Calculations on CsDyMo2O8 [P2/c] with r²SCAN yield an ε$_s$ of 10.4.
Calculations on monoclinic CsHSO4 with r²SCAN yield an ε$_s$ of 6.0.